Q: What does r²SCAN+rVV10 give for Gd4OsBr4 (C2/c)?
A: The formation energy is -1.42 eV per atom.

Task: estimate the rVV10 result for KSbSe<sub>2</sub> (#2).
Answer: formation energy -0.70 eV per atom